Calculated properties

formula, system, functional, frequency at which the normalised accumulated lattice thermal conductivity reaches 50% [cm⁻¹], frequency at which the normalised accumulated lattice thermal conductivity reaches 90% [cm⁻¹]
high-pressure vanadyl diphosphate, at 300 K, r²SCAN+U, 65, 201